DFT results

## AgB (space group R-3m)
r2SCAN results
cell volume (hexagonal axes, 12 atoms): 147.9 Å³

## La6TlPb (space group Fm-3m)
r2SCAN results
cell volume (32 atoms): 1054 Å³

## ZrGe7O16 (space group Immm)
HSE06 results
unit-cell volume: 467.5 Å³
number of atoms in the cell: 48

## InAl2NSb2 (space group Imm2)
PET-MAD-S 1.6 (machine-learned potential) results
conventional cell volume (12 atoms): 279.7 Å³